Simulation summary

Task: estimate the DFT-r2SCAN result for Ba3SrMg2Te2O12 (R3m) (remark: signs depend on the cell's orientation).
Answer: electro-optic tensor element r22 0.40 pm/V, electro-optic tensor element r33 -0.37 pm/V, electro-optic tensor element r51 0.31 pm/V and electro-optic tensor element r13 0.25 pm/V